Computed values

When Pb4Zr3TiO12 (PZT 75/25) (space group Cm) is calculated with r2SCAN+SOC, the r2SCAN+SOC band gap is 3.11 eV.